{"formula": "TiBiRu2O6", "sg": "R3", "xc": "SevenNet-l3i5 (machine-learned potential)", "remark": "doubtful: it relaxed to a cell whose proportions differ from the given one's by over 8%", "unit cell volume (hexagonal axes) [Å³]": 356.3, "number of formula units Z": 3}
{"formula": "Lu3V8PO24", "sg": "P1", "xc": "HSE06", "unit cell volume [Å³]": 403.2, "number of atoms in the cell": 36, "volume per atom [Å³]": 11.20}
{"formula": "TaNi7P2", "sg": "I4/mmm", "xc": "r²SCAN", "unit cell volume (Z = 2) [Å³]": 237.2}
{"formula": "Mg3SeTe2", "sg": "Immm", "xc": "PBEsol", "unit cell volume [Å³]": 286.8, "number of formula units Z": 2, "volume per atom [Å³]": 23.90}
{"formula": "Cd4Hg3S6Se", "sg": "R3m", "xc": "PBEsol", "unit cell volume (hexagonal axes) [Å³]": 1074, "number of formula units Z": 3}
{"formula": "Ti3Te7", "sg": "P21/m", "xc": "r²SCAN+rVV10", "unit cell volume (Z = 2) [Å³]": 559.4}
{"formula": "KMgAlP2", "sg": "Cmme", "xc": "LAK", "unit cell volume [Å³]": 478.0, "number of formula units Z": 4}
{"formula": "WTeSe", "sg": "Pm", "xc": "r²SCAN+rVV10", "unit cell volume (6 atoms) [Å³]": 142.6, "volume per atom [Å³]": 23.77}
{"formula": "RbNaPb2SbAs", "sg": "Cm", "xc": "PET-MAD-S 1.6 (machine-learned potential)", "unit cell volume [Å³]": 820.8, "number of formula units Z": 4}
{"formula": "Sr3Al3NbSi2O14", "sg": "P321", "xc": "HSE06", "unit cell volume (Z = 1) [Å³]": 293.9, "volume per atom [Å³]": 12.78}
{"formula": "Cu4SnP10", "sg": "R3m", "xc": "PBEsol", "unit cell volume (hexagonal axes, 45 atoms) [Å³]": 791.2}
{"formula": "bismuth selenide", "sg": "Pnma", "xc": "PET-OMAD-S (machine-learned potential)", "unit cell volume (Z = 4) [Å³]": 548.9}
{"formula": "InGa2AlSb4", "sg": "Cm", "xc": "PET-OMAD-S (machine-learned potential)", "unit cell volume [Å³]": 481.6, "number of formula units Z": 2}
{"formula": "Mg2Cd3Hg3S8", "sg": "P222", "xc": "r²SCAN", "unit cell volume [Å³]": 399.0, "number of formula units Z": 1}
{"formula": "LaLuSe2F2", "sg": "Amm2", "xc": "r²SCAN", "unit cell volume (12 atoms) [Å³]": 283.7}
{"formula": "PbZnCdSn2S5", "sg": "I4mm", "xc": "PET-OMAD-S (machine-learned potential)", "unit cell volume (Z = 2) [Å³]": 438.6}
{"formula": "Cu2BeTiTe4", "sg": "P-42m", "xc": "HSE06", "unit cell volume (8 atoms) [Å³]": 209.8}
{"formula": "LuGdO4", "sg": "Cm", "xc": "SevenNet-0 (machine-learned potential)", "unit cell volume (Z = 2) [Å³]": 154.1}
{"formula": "MgY2CoO6", "sg": "R-3", "xc": "PBEsol", "unit cell volume (hexagonal axes, Z = 3) [Å³]": 315.2}
{"formula": "Cs3Lu2Mg2Cl13", "sg": "C2", "xc": "r²SCAN+rVV10", "unit cell volume (Z = 2) [Å³]": 1168}
{"formula": "Hf3BN", "sg": "R-3m", "xc": "r²SCAN", "unit cell volume (hexagonal axes, 30 atoms) [Å³]": 437.4, "volume per atom [Å³]": 14.58}
{"formula": "Sc3In3Se4S2", "sg": "Cmcm", "xc": "r²SCAN+rVV10", "unit cell volume [Å³]": 1146, "number of formula units Z": 4}
{"formula": "MoIrCo", "sg": "P21/m", "xc": "MACE-MPA-0 (machine-learned potential)", "unit cell volume (6 atoms) [Å³]": 80.95, "volume per atom [Å³]": 13.49}
{"formula": "Ag4Al3InSe8", "sg": "C2", "xc": "r²SCAN", "unit cell volume [Å³]": 812.6, "number of formula units Z": 2, "volume per atom [Å³]": 25.39}
{"formula": "Zr2InCBi", "sg": "R3m", "xc": "r²SCAN", "unit cell volume (hexagonal axes) [Å³]": 312.6, "number of atoms in the cell": 15}
{"formula": "orthorhombic SiS2", "sg": "Ibam", "xc": "r²SCAN+rVV10", "unit cell volume (12 atoms) [Å³]": 292.0, "volume per atom [Å³]": 24.33}
{"formula": "TaTiSi", "sg": "Fmmm", "xc": "SOGGA", "unit cell volume [Å³]": 369.7, "number of formula units Z": 8, "volume per atom [Å³]": 15.41}
{"formula": "ordered Mg0.2Cd0.4Hg0.4Se", "sg": "I-4m2", "xc": "r²SCAN", "unit cell volume [Å³]": 572.9, "number of atoms in the cell": 20}
{"formula": "HfWVN3", "sg": "Imm2", "xc": "TM", "remark": "doubtful: it relaxed to a cell whose proportions differ from the given one's by over 8%", "unit cell volume [Å³]": 123.6, "number of formula units Z": 2}
{"formula": "GeBi4Te7", "sg": "P-3m1", "xc": "LDA", "unit cell volume (Z = 1) [Å³]": 382.7}
{"formula": "SrPtGe3", "sg": "I4mm", "xc": "PBEsol", "unit cell volume [Å³]": 202.4, "number of formula units Z": 2}
{"formula": "Sr3Ta2HfO9", "sg": "P-3m1", "xc": "HSE06", "unit cell volume [Å³]": 200.0, "number of formula units Z": 1}